Compound & Space group & Functional & Result \\
\hline
Mg2KAlTe4 & I-42m & DFT (r2SCAN) & unit cell volume 551.0 Å³; number of atoms in the cell 16 \\
monoclinic NaGaSe$_{2}$S & Cm & WC & volume of the unit cell 234.1 Å³; number of formula units Z 2 \\